First-principles data

Within r2SCAN+rVV10, rhombohedral SrCaRhGa (space group R3m, no. 160) is found to have an E_exf of 44.6 meV Å⁻², a layer exfoliation energy (ΔE_exf) of 174 meV/atom, a density of states D(EF) of the free-standing layer of 0.60 per eV per atom, a vacuum level shift ΔE_vac across the layer of 0.31 eV and a monolayer thickness between outermost atomic centers of 3.80 Å.

The (100) facet of orthorhombic SrNiGe2 (space group Cmmm, no. 65) (film 4.1 angstroms in thickness) was studied in r²SCAN (remark: doubtful: the cells may differ in a second way, such as a distortion that only some of them made, so their differences needn't come from the stated change), where its E_surf equals 0.91 J/m2.

As measured, NH4NaSO4·2H2O (P212121) has a refractive index of 1.452 (lecontite, at 589 nm, middle principal value). lecontite (NH4NaSO4·2H2O) was studied in r²SCAN, where its n (E ∥ a) equals 1.454, its refractive index for polarisation parallel to the b-axis equals 1.477 and its refractive index nc (E ∥ c) equals 1.478.

Within r²SCAN, the (112) facet of orthorhombic MgFeCo (space group Imma, no. 74) is found to have an E_surf of 1.82 J/m2.

Within r²SCAN, a ScNiSi/AlN(000-1) stack is found to have a specific interfacial energy of 1.87 J/m2.

Within r²SCAN, monoclinic La6RuAu2O (space group P2_1/c, no. 14) is found to have a La 5d projected DOS at the Fermi level (states/eV per La atom) of 0.91, a La 4f projected DOS at the Fermi level (states/eV per La atom) of 0.096, a Ru 4d projected DOS at the Fermi level (states/eV per Ru atom) of 0.25, an Au 5d projected DOS at the Fermi level (states/eV per Au atom) of 0.059 and an O 2p projected DOS at the Fermi level (states/eV per O atom) of 0.050.

Within r²SCAN, the (110) facet of orthorhombic YRh3Si2 (space group Imma, no. 74) (terminated by a half-occupied layer of Si over Rh) is found to have a work function of 4.70 eV.

Within r2SCAN+U, monoclinic SrFeP2O7 (space group P2_1/c, no. 14) is found to have a magnetic moment of 0.00 μ_B/atom.

Within HSE, monoclinic SrAuTeO6 (space group C2, no. 5) is found to have a magnitude of the largest Au magnetic moment within atomic spheres of 0.34 μB and a magnitude of the largest O magnetic moment within atomic spheres of 0.23 μB.

Within HSE, carbon substituting for oxygen (CO) in c-indium oxide (remark: the host may rearrange around C_O(+4)) is found to have a metastable (+5/+4) defect level above the top of the valence band of 1.24 eV and a metastable (+5/+4) defect level below the bottom of the conduction band of 1.36 eV.

Within r²SCAN, Hf2N (space group R-3m) is found to have a Bader volume averaged over Hf sites of 17.3 Å^3 and a Bader volume averaged over N sites of 11.8 Å^3.

CB electrons in tetragonal Ag6SiO4(SeO4) (space group I4_1/amd, no. 141) was studied in r2SCAN + SOC (remark: The undoped crystal's own electrons and holes change the coefficient by 10 μV/K or more up to 10¹⁹ per cm³ at 300 K, up to 10²⁰ at 600 K and up to 10²⁰ at 900 K, and the second set's often at heavier doping and lower temperature too. Those values hang on the gap, and on giving electrons and holes the same relaxation time. r2SCAN can close a real gap. HSE06 gives these bands a gap of 0.81 eV), where its highest power factor normalised by the relaxation time at 300 K with a Seebeck coefficient of magnitude no less than 100 microvolts per K equals 2.8 ×10¹⁰ W/(m K² s), its highest power factor normalised by the relaxation time at 600 K with a Seebeck coefficient of magnitude no less than 100 microvolts per K equals 7.7 ×10¹⁰ W/(m K² s) and its highest power factor normalised by the relaxation time at 900 K with a Seebeck coefficient of magnitude no less than 100 microvolts per K equals 15 ×10¹⁰ W/(m K² s).